Formula; Space group; Theory; Result
K₅Pr₄Si₄O₁₆F; #82; r2SCAN; "C11 171 GPa; C12 63.7 GPa; C13 60.8 GPa; C33 172 GPa; C44 43.0 GPa; C66 36.0 GPa"
NbW₅; #65; r2SCAN; "C11 473 GPa; C12 186 GPa; C13 224 GPa; C22 507 GPa; C23 186 GPa; C33 473 GPa"
Ta₄Nb₄Ru; #139; r2SCAN; "C11 298 GPa; C12 139 GPa; C13 168 GPa; C33 297 GPa; C44 48.9 GPa; C66 32.9 GPa"
Cu₁₅Ti₂V₃S₂₀; #111; r2SCAN; "C11 93.1 GPa; C12 18.4 GPa; C13 17.9 GPa; C33 93.2 GPa; C44 16.5 GPa; C66 16.1 GPa"
Ba₂Rh₂Sn; #15; r2SCAN; "C44 21.4 GPa; C55 18.5 GPa; C66 17.6 GPa; C15 -0.8 GPa; C25 2.4 GPa; C35 -0.2 GPa"
YAu₆Sn; #12; r2SCAN; C46 -1.1 GPa
Ag₂FeGaO₄; #164; r²SCAN+U; "C11 238 GPa; C12 88.7 GPa; C13 86.5 GPa; C33 428 GPa; C44 12.4 GPa; C14 -1.2 GPa"
La(CN₂)F; #63; r2SCAN; "C11 162 GPa; C12 93.3 GPa; C13 86.5 GPa; C22 149 GPa; C23 69.9 GPa; C33 141 GPa"
C₂₄H₂₀N₂O₁₀Pb₂; #2; r²SCAN+rVV10; "C44 5.9 GPa; C55 8.0 GPa; C66 6.2 GPa; C14 1.2 GPa; C15 -8.3 GPa; C16 -3.3 GPa"
Ba₂Pt; #166; r²SCAN+rVV10; "C11 36.6 GPa; C12 14.0 GPa; C13 9.2 GPa; C33 16.0 GPa; C44 3.8 GPa; C14 -1.5 GPa"
MoNiP; #189; r2SCAN; "C11 395 GPa; C12 205 GPa; C13 194 GPa; C33 342 GPa; C44 117 GPa"
BaLaCoO₄; #8; r²SCAN+U; "C44 64.0 GPa; C55 64.4 GPa; C66 64.2 GPa; C15 0.0 GPa; C25 -1.4 GPa; C35 0.8 GPa"
HfRhPtCu; #47; r2SCAN; "C11 316 GPa; C12 165 GPa; C13 180 GPa; C22 300 GPa; C23 155 GPa; C33 311 GPa"
NdCrAsO; #129; r2SCAN; "C11 135 GPa; C12 63.8 GPa; C13 61.7 GPa; C33 101 GPa; C44 43.2 GPa; C66 57.0 GPa"
La₂O₂(O₂); #12; r2SCAN; "C11 152 GPa; C12 109 GPa; C13 84.8 GPa; C22 197 GPa; C23 116 GPa; C33 206 GPa"
Ti₂NbSe₆; #12; r²SCAN+rVV10; C46 19.4 GPa